Calculated properties

According to r2SCAN+rVV10 with HSE06 band edges, a tellurium antisite on the germanium site in GST-124 (GeSb2Te4) (R3m, no. 160) (remark: further charges may be stable) has a zero-phonon energy for hole capture at a centre of charge +1 of 0.21 eV, a Franck–Condon relaxation energy on hole trapping by the +1 charge state of 0.14 eV, a mean phonon energy ħω for hole capture at q = +1 of 9 meV, a HR factor S, lower limit (h⁺ capture, charge state +1) of 15.1 and a classical activation barrier to radiationless hole capture at a centre of charge +1 of 0.01 eV.
According to HSE06, a (10-10)-oriented surface of baria (BaO) (P6_3/mmc, no. 194) (3.9 Å film) has a surface electron affinity χ of 0.89 eV. In the lab, BaO (Fm-3m) shows a surface electron affinity of 1.3 eV.
According to LDA, SnWSSe3 (Pm, no. 6) has a near-Fermi-level density of states (DOS, window half-width ≈ 0.2 eV) of 0.257 states/eV per atom.
According to r2SCAN, Sr2Rh4PdSb3 (P-4m2, no. 115) has an absolute value of eQV_zz/h at the palladium nucleus of 4.07 MHz and a highest NQR transition frequency for Pd of 1.22 MHz.
According to r2SCAN, SrMgAg2Ge (Imm2) has a position of the reflectivity dip of 600 nm and a R at the reflectance dip of 49 %.
According to r2SCAN, BaZn2P2 (I4/mmm, no. 139) (at 300 K) has a grain-interior phonon thermal conductivity parallel to a at 100 nm grain size of 2.8 W/mK, a lattice thermal conductivity along the b axis within a single 100 nm grain of 2.8 W/mK and a lattice thermal conductivity along the c axis within a single 100 nm grain of 1.4 W/mK.
According to r2SCAN+SOC, Ca6InGaO2 (Fm-3m, no. 225) has an average volume per atom of 22.3 A^3/atom.
At the r2SCAN+U level, MgCoMnF6 (P-31c) shows an electron occupation of the 3d subshell per cobalt atom of 7.1, an occupied Co 3d band center relative to the valence band maximum of -2.52 eV, an electron occupation of the 3d subshell per manganese atom of 5.1, an occupied Mn 3d band center relative to the valence band maximum of -1.67 eV, an electron occupation of the 2p subshell per fluorine atom of 5.8 and an occupied F 2p band center relative to the valence band maximum of -4.36 eV.